Simulation summary

Task: estimate the PBEsol result for tetragonal CoZrP2 [P4/nmm, tetragonal].
Answer: ΔH_f -1.07 eV/atom

Task: estimate the r2SCAN result for CsAsF6 [R-3] (gap: HSE06, wavelength: 150, thickness: 500).
Answer: calculated Kane parameter E_p for the transition across the lowest direct bandgap 0.00 eV

Task: estimate the linear response in PBEsol result for Li5GeSi [R3m].
Answer: electron-phonon interaction constant λ 0.25

Q: What does r2SCAN+rVV10 give for rhombohedral ZrNF [R-3m, rhombohedral]?
A: The volume is 13.0 A^3/atom.

Task: estimate the HSE06 result for cubic LiZnP [F-43m, cubic] (under 4 GPa pressure).
Answer: calculated band-gap energy 1.85 eV
In experiments on LiZnP (F-43m) at ambient pressure, the band gap is 2.04 eV (direct).

Q: What does r2SCAN give for SrCaEuO3 [C2/c]?
A: The ρ_calc is 5.75 g/cm^3, the decomposition energy (negative if stable) is 44 meV per atom, the atomisation energy per atom is 5.46 eV/atom and the electronic DOS g(E_F) is 0.23 per eV per atom.

Task: estimate the vdW-DF-cx result for monoclinic ZnIn2Se2S2 [C2, monoclinic].
Answer: ρ_calc 4.90 g/cm^3

Q: What does PBE give for CaScGeH [P-6m2]?
A: The ρ_calc is 3.37 g/cm^3, the decomposition energy (negative if stable) is 164 meV per atom, the atomisation energy per atom is 3.54 eV/atom and the electronic DOS g(E_F) is 0.11 per eV per atom.